First-principles data

Formula; Symmetry; Case; measured; Functional; Result
CoRhAs; Pnma, No. 62; -; -; r2SCAN, harmonic; "upper-to-lower edge frequency ratio of the lowest phonon band gap (r2SCAN, 1 if no gap) 1; DFT-r2SCAN zero point energy 32.7 meV atom⁻¹; phonon entropy at 298 K calculated with r2SCAN 96.9 J/(mol K)"
Sr2Ca2Sb2O; I4/mmm, No. 139; -; -; r2SCAN, harmonic; "upper-to-lower edge frequency ratio of the lowest phonon band gap (r2SCAN, 1 if no gap) 1; DFT-r2SCAN zero point energy 28.6 meV atom⁻¹; phonon entropy at 298 K calculated with r2SCAN 254.1 J/(mol K)"
Nb4N5; I4/m, No. 87; -; -; r2SCAN, harmonic; "upper-to-lower edge frequency ratio of the lowest phonon band gap (r2SCAN, 1 if no gap) 1.19; DFT-r2SCAN zero point energy 69.9 meV atom⁻¹; phonon entropy at 298 K calculated with r2SCAN 160.2 J/(mol K)"
MgAl2O4; I-42m; -; MgAl2O4 (spinel, Fd-3m): standard entropy = 19.268 cal/(mol K) (298.15 K, integrated heat capacity only, excludes configurational entropy of cation disorder, low-temperature calorimetry); r2SCAN, harmonic; "upper-to-lower edge frequency ratio of the lowest phonon band gap (r2SCAN, 1 if no gap) 1; DFT-r2SCAN zero point energy 88.1 meV atom⁻¹; phonon entropy at 298 K calculated with r2SCAN 92.4 J/(mol K)"
ZnBe3Te4; P3m1, No. 156; -; -; r2SCAN+rVV10, harmonic; "upper-to-lower edge frequency ratio of the lowest phonon band gap (r2SCAN, 1 if no gap) 1.19; DFT-r2SCAN zero point energy 44.4 meV atom⁻¹; phonon entropy at 298 K calculated with r2SCAN 242.4 J/(mol K)"
HfTe4; P4/mcc, No. 124; -; -; r2SCAN, harmonic; "upper-to-lower edge frequency ratio of the lowest phonon band gap (r2SCAN, 1 if no gap) 1; DFT-r2SCAN zero point energy 19.5 meV atom⁻¹; phonon entropy at 298 K calculated with r2SCAN 222.0 J/(mol K)"
NbSiB; Cmcm; -; -; r2SCAN, harmonic; "upper-to-lower edge frequency ratio of the lowest phonon band gap (r2SCAN, 1 if no gap) 1.08; DFT-r2SCAN zero point energy 68.5 meV atom⁻¹; phonon entropy at 298 K calculated with r2SCAN 48.9 J/(mol K)"
LiBa2Mg2Ga5N8; P2/m, No. 10; -; -; r2SCAN, harmonic; "upper-to-lower edge frequency ratio of the lowest phonon band gap (r2SCAN, 1 if no gap) 1; DFT-r2SCAN zero point energy 65.1 meV atom⁻¹; phonon entropy at 298 K calculated with r2SCAN 362 J/(mol K)"
Ca4PtO6; R-3c, No. 167; -; -; r2SCAN, harmonic; "upper-to-lower edge frequency ratio of the lowest phonon band gap (r2SCAN, 1 if no gap) 1.07; DFT-r2SCAN zero point energy 58.7 meV atom⁻¹; phonon entropy at 298 K calculated with r2SCAN 228 J/(mol K)"
chalcopyrite BeSnAs2; I-42d, No. 122; -; -; r2SCAN+rVV10, harmonic; "upper-to-lower edge frequency ratio of the lowest phonon band gap (r2SCAN, 1 if no gap) 1.87; DFT-r2SCAN zero point energy 44.7 meV atom⁻¹; phonon entropy at 298 K calculated with r2SCAN 114.8 J/(mol K)"
D022-TiGa3; I4/mmm, No. 139; -; -; r2SCAN, harmonic; "upper-to-lower edge frequency ratio of the lowest phonon band gap (r2SCAN, 1 if no gap) 1; DFT-r2SCAN zero point energy 31.9 meV atom⁻¹; phonon entropy at 298 K calculated with r2SCAN 129.2 J/(mol K); volumetric lattice heat capacity C_V/V at 298 K from r2SCAN harmonic phonons 2.52 MJ/(m³·K)"
PbBAsO5; P3_1, No. 144; element: Pb; -; r2SCAN, harmonic; "upper-to-lower edge frequency ratio of the lowest phonon band gap (r2SCAN, 1 if no gap) 1.02; DFT-r2SCAN zero point energy 83.8 meV atom⁻¹; phonon entropy at 298 K calculated with r2SCAN 164.0 J/(mol K); average vibrational frequency of Pb (r2SCAN) 68 cm⁻¹; ⟨F⟩_Pb (r²SCAN) 77 N/m; single-axis r.m.s. atomic displacement √⟨u²⟩ of Pb at T = 0 K (r2SCAN meta-GGA) 0.0372 angstrom"
Ca2Zn7Ga; P-4m2, No. 115; -; -; r2SCAN, harmonic; "upper-to-lower edge frequency ratio of the lowest phonon band gap (r2SCAN, 1 if no gap) 1.04; DFT-r2SCAN zero point energy 25.0 meV atom⁻¹; phonon entropy at 298 K calculated with r2SCAN 386 J/(mol K)"
CsTlAg2I4; P4/mcc, No. 124; element: Ag; -; r2SCAN+rVV10, harmonic; "upper-to-lower edge frequency ratio of the lowest phonon band gap (r2SCAN, 1 if no gap) 1; DFT-r2SCAN zero point energy 12.0 meV atom⁻¹; phonon entropy at 298 K calculated with r2SCAN 458.4 J/(mol K); average vibrational frequency of Ag (r2SCAN) 64 cm⁻¹; ⟨F⟩_Ag (r²SCAN) 34 N/m; single-axis r.m.s. atomic displacement √⟨u²⟩ of Ag at T = 0 K (r2SCAN meta-GGA) 0.0583 angstrom"
BaMg2Si2O7; C2/c, No. 15; -; -; r2SCAN, harmonic; "upper-to-lower edge frequency ratio of the lowest phonon band gap (r2SCAN, 1 if no gap) 1.13; DFT-r2SCAN zero point energy 83.3 meV atom⁻¹; phonon entropy at 298 K calculated with r2SCAN 211 J/(mol K)"
AgGaS2; P3m1; -; AgGaS2 (I-42d): standard entropy = 145.1 J/(mol K) (298 K, EMF); r2SCAN, harmonic; "upper-to-lower edge frequency ratio of the lowest phonon band gap (r2SCAN, 1 if no gap) 1.07; DFT-r2SCAN zero point energy 32.3 meV atom⁻¹; phonon entropy at 298 K calculated with r2SCAN 148.0 J/(mol K)"
Pt2Ti9N8; R-3m, No. 166; -; -; r2SCAN, harmonic; "upper-to-lower edge frequency ratio of the lowest phonon band gap (r2SCAN, 1 if no gap) 1.44; DFT-r2SCAN zero point energy 66.9 meV atom⁻¹; phonon entropy at 298 K calculated with r2SCAN 361 J/(mol K)"
Be2Nb2O7; P-1, No. 2; -; -; r2SCAN, harmonic; "upper-to-lower edge frequency ratio of the lowest phonon band gap (r2SCAN, 1 if no gap) 1.03; DFT-r2SCAN zero point energy 84.3 meV atom⁻¹; phonon entropy at 298 K calculated with r2SCAN 158 J/(mol K)"
RuW7S16; Amm2, No. 38; -; -; r2SCAN+rVV10, harmonic; "upper-to-lower edge frequency ratio of the lowest phonon band gap (r2SCAN, 1 if no gap) 1.18; DFT-r2SCAN zero point energy 51.7 meV atom⁻¹; phonon entropy at 298 K calculated with r2SCAN 547 J/(mol K)"
CrHf2N4; P63/mmc; -; -; r2SCAN, harmonic; "upper-to-lower edge frequency ratio of the lowest phonon band gap (r2SCAN, 1 if no gap) 1.04; DFT-r2SCAN zero point energy 66.5 meV atom⁻¹; phonon entropy at 298 K calculated with r2SCAN 146.3 J/(mol K)"
pyrochlore In2Ge2O7; -; -; -; r2SCAN, harmonic; "upper-to-lower edge frequency ratio of the lowest phonon band gap (r2SCAN, 1 if no gap) 1; DFT-r2SCAN zero point energy 71.6 meV atom⁻¹; phonon entropy at 298 K calculated with r2SCAN 204 J/(mol K)"
Ag3TaTe4; P-43m; -; -; r2SCAN, harmonic; "upper-to-lower edge frequency ratio of the lowest phonon band gap (r2SCAN, 1 if no gap) 1.13; DFT-r2SCAN zero point energy 20.2 meV atom⁻¹; phonon entropy at 298 K calculated with r2SCAN 368.0 J/(mol K)"
K2PtAs2; Cmcm, No. 63; element: Pt; -; r2SCAN, harmonic; "upper-to-lower edge frequency ratio of the lowest phonon band gap (r2SCAN, 1 if no gap) 1.32; DFT-r2SCAN zero point energy 21.7 meV atom⁻¹; phonon entropy at 298 K calculated with r2SCAN 220.5 J/(mol K); average vibrational frequency of Pt (r2SCAN) 83 cm⁻¹; ⟨F⟩_Pt (r²SCAN) 133 N/m; single-axis r.m.s. atomic displacement √⟨u²⟩ of Pt at T = 0 K (r2SCAN meta-GGA) 0.0428 angstrom"
Ba8Zr3Sb4O24; I4/mmm, No. 139; -; -; r2SCAN, harmonic; "upper-to-lower edge frequency ratio of the lowest phonon band gap (r2SCAN, 1 if no gap) 1.06; DFT-r2SCAN zero point energy 57.0 meV atom⁻¹; phonon entropy at 298 K calculated with r2SCAN 913 J/(mol K)"
Mg2HgCdSe4; I-42m, No. 121; -; -; r2SCAN+rVV10, harmonic; "upper-to-lower edge frequency ratio of the lowest phonon band gap (r2SCAN, 1 if no gap) 1.36; DFT-r2SCAN zero point energy 28.4 meV atom⁻¹; phonon entropy at 298 K calculated with r2SCAN 315.2 J/(mol K)"
ordered Rb0.5K0.5Si; P23, No. 195; -; -; r2SCAN, harmonic; "upper-to-lower edge frequency ratio of the lowest phonon band gap (r2SCAN, 1 if no gap) 1.7; DFT-r2SCAN zero point energy 29.6 meV atom⁻¹; phonon entropy at 298 K calculated with r2SCAN 78.8 J/(mol K)"
Ta5Nb4Ni28; C2/m, No. 12; -; -; r2SCAN, harmonic; "upper-to-lower edge frequency ratio of the lowest phonon band gap (r2SCAN, 1 if no gap) 1; DFT-r2SCAN zero point energy 35.2 meV atom⁻¹; phonon entropy at 298 K calculated with r2SCAN 1080 J/(mol K); volumetric lattice heat capacity C_V/V at 298 K from r2SCAN harmonic phonons 3.21 MJ/(m³·K)"
Mn3Pd9Ga3Al; P4/mmm, No. 123; -; -; r2SCAN, harmonic; "upper-to-lower edge frequency ratio of the lowest phonon band gap (r2SCAN, 1 if no gap) 1.09; DFT-r2SCAN zero point energy 28.1 meV atom⁻¹; phonon entropy at 298 K calculated with r2SCAN 571 J/(mol K)"
Rb2PbAc6SnTe6; Fm-3m, No. 225; -; -; r2SCAN+rVV10, harmonic; "upper-to-lower edge frequency ratio of the lowest phonon band gap (r2SCAN, 1 if no gap) 1; DFT-r2SCAN zero point energy 15.8 meV atom⁻¹; phonon entropy at 298 K calculated with r2SCAN 784 J/(mol K)"
Hf4BN3; Pm-3m; -; -; r2SCAN+rVV10, harmonic; "upper-to-lower edge frequency ratio of the lowest phonon band gap (r2SCAN, 1 if no gap) 1.98; DFT-r2SCAN zero point energy 62.6 meV atom⁻¹; phonon entropy at 298 K calculated with r2SCAN 172.8 J/(mol K)"
CaGaC3; R-3m, No. 166; -; -; r2SCAN, harmonic; "upper-to-lower edge frequency ratio of the lowest phonon band gap (r2SCAN, 1 if no gap) 1; DFT-r2SCAN zero point energy 109.1 meV atom⁻¹; phonon entropy at 298 K calculated with r2SCAN 86.0 J/(mol K)"
Cu4Cd2Zn; R-3, No. 148; element: Zn; -; r2SCAN, harmonic; "upper-to-lower edge frequency ratio of the lowest phonon band gap (r2SCAN, 1 if no gap) 1.05; DFT-r2SCAN zero point energy 24.7 meV atom⁻¹; phonon entropy at 298 K calculated with r2SCAN 274.4 J/(mol K); average vibrational frequency of Zn (r2SCAN) 131 cm⁻¹; ⟨F⟩_Zn (r²SCAN) 81 N/m; single-axis r.m.s. atomic displacement √⟨u²⟩ of Zn at T = 0 K (r2SCAN meta-GGA) 0.0505 angstrom"